Calculated properties

Ni2TiY in P4/mmm
functional: r²SCAN
width of the hyperbolic frequency range: 0.00 eV
average imaginary part of the interband relative permittivity (800–2500 nm): 29

PtSc2Y in Cmcm
functional: r²SCAN
width of the hyperbolic frequency range: 0.00 eV
average imaginary part of the interband relative permittivity (800–2500 nm): 29

CSc2Sn MAX phase
functional: r²SCAN
width of the hyperbolic frequency range: 0.46 eV
average imaginary part of the interband relative permittivity (800–2500 nm): 12

Rh2Ga in P63/mmc
functional: r²SCAN
width of the hyperbolic frequency range: 0.00 eV
average imaginary part of the interband relative permittivity (800–2500 nm): 40

Cu3S4Si in Pmn2_1
functional: r²SCAN
width of the hyperbolic frequency range: 0.00 eV
average imaginary part of the interband relative permittivity (800–2500 nm): 5.6

FePd2Rh5 in I4/mmm
functional: r²SCAN
width of the hyperbolic frequency range: 0.00 eV
average imaginary part of the interband relative permittivity (800–2500 nm): 90

AlAuGaSc in Pmmm
functional: r²SCAN
width of the hyperbolic frequency range: 0.00 eV
average imaginary part of the interband relative permittivity (800–2500 nm): 30

CSbSc2 in R-3m
functional: r²SCAN
width of the hyperbolic frequency range: 0.00 eV
average imaginary part of the interband relative permittivity (800–2500 nm): 26